| Formula | Space group | System | Method | Remark | (2+/+) double donor level above the valence band [eV] | (2+/+) double donor level below the conduction band [eV] |
|---|---|---|---|---|---|---|
| zinc-blende GaAs | F-43m | Si on Ga's site next to Sn on Ga's site | HSE06 | at or just beyond a band edge in HSE06 | 1.44 | -0.09 |